cubic Laves phase CaPd2 was studied in DFT (r2SCAN), where its 3d-projected local density of states at the Fermi level per eV per calcium atom equals 0.16 and its 4d-projected local density of states at the Fermi level per eV per palladium atom equals 0.50.

CuAuZn in I4mm was studied in DFT (r2SCAN), where its 3d-projected local density of states at the Fermi level per eV per copper atom equals 0.082, its 5d-projected local density of states at the Fermi level per eV per gold atom equals 0.063 and its 3d-projected local density of states at the Fermi level per eV per zinc atom equals 0.007.

BaSr2Mg2 in P4/mbm was studied in DFT (r2SCAN), where its 5d-projected local density of states at the Fermi level per eV per barium atom equals 0.98 and its 4d-projected local density of states at the Fermi level per eV per strontium atom equals 0.97.

Within r²SCAN+rVV10, ordered CoSeI0.5Cl0.5 in Pmm2 is found to have a 3d-projected local density of states at the Fermi level per eV per cobalt atom of 0.21, a 4p-projected local density of states at the Fermi level per eV per selenium atom of 0.063, a 5p-projected local density of states at the Fermi level per eV per iodine atom of 0.12 and a 3p-projected local density of states at the Fermi level per eV per chlorine atom of 0.027.

Within DFT (r2SCAN), Y2Rh4IrB4 in Fmmm is found to have a 4d-projected local density of states at the Fermi level per eV per yttrium atom of 0.62, a 4d-projected local density of states at the Fermi level per eV per rhodium atom of 0.20, a 5d-projected local density of states at the Fermi level per eV per iridium atom of 0.31 and a 2p-projected local density of states at the Fermi level per eV per boron atom of 0.14.

Within DFT (r2SCAN), La12Ni5Sn in Immm is found to have a 5d-projected local density of states at the Fermi level per eV per lanthanum atom of 0.91, a 4f-projected local density of states at the Fermi level per eV per lanthanum atom of 0.098, a 3d-projected local density of states at the Fermi level per eV per nickel atom of 0.24, a 5s-projected local density of states at the Fermi level per eV per tin atom of 0.037 and a 5p-projected local density of states at the Fermi level per eV per tin atom of 0.31.

La6CoAu2 in P2_1/c was studied in DFT (r2SCAN), where its 5d-projected local density of states at the Fermi level per eV per lanthanum atom equals 0.96, its 4f-projected local density of states at the Fermi level per eV per lanthanum atom equals 0.099, its 3d-projected local density of states at the Fermi level per eV per cobalt atom equals 0.35 and its 5d-projected local density of states at the Fermi level per eV per gold atom equals 0.053.

Within DFT (r2SCAN), Y5Ni6In11 in Cmmm is found to have a 4d-projected local density of states at the Fermi level per eV per yttrium atom of 0.47, a 3d-projected local density of states at the Fermi level per eV per nickel atom of 0.53, a 5s-projected local density of states at the Fermi level per eV per indium atom of 0.037 and a 5p-projected local density of states at the Fermi level per eV per indium atom of 0.23.

TiIrAu in C2/m was studied in DFT (r2SCAN), where its 3d-projected local density of states at the Fermi level per eV per titanium atom equals 0.75, its 5d-projected local density of states at the Fermi level per eV per iridium atom equals 0.48 and its 5d-projected local density of states at the Fermi level per eV per gold atom equals 0.061.

Within DFT (r2SCAN), SrSnN in P4/nmm is found to have a 4d-projected local density of states at the Fermi level per eV per strontium atom of 0.050, a 5s-projected local density of states at the Fermi level per eV per tin atom of 0.040, a 5p-projected local density of states at the Fermi level per eV per tin atom of 0.30 and a 2p-projected local density of states at the Fermi level per eV per nitrogen atom of 0.13.

Ti2V4Zn3N3 in C2/c was studied in DFT (r2SCAN), where its 3d-projected local density of states at the Fermi level per eV per titanium atom equals 0.82, its 3d-projected local density of states at the Fermi level per eV per vanadium atom equals 0.99, its 3d-projected local density of states at the Fermi level per eV per zinc atom equals 0.018 and its 2p-projected local density of states at the Fermi level per eV per nitrogen atom equals 0.052.

Within DFT (r2SCAN), Sr3Pd2Ag9 in Immm is found to have a 4d-projected local density of states at the Fermi level per eV per strontium atom of 0.49, a 4d-projected local density of states at the Fermi level per eV per palladium atom of 0.22 and a 4d-projected local density of states at the Fermi level per eV per silver atom of 0.037.